Computed values

## crystalline Ti3YN4 on amorphous HfO2 with 2 O/nm² between them
DFT (r2SCAN) results
remark: a learned potential made the glass
work function of the parted electrode: 4.708 eV
unrelaxed work of separation: 3.674 J/m²

## Zr3Nb on amorphous ZrO2
DFT (r2SCAN) results
remark: a learned potential made the glass
work function of the parted electrode: 3.495 eV
unrelaxed work of separation: 4.059 J/m²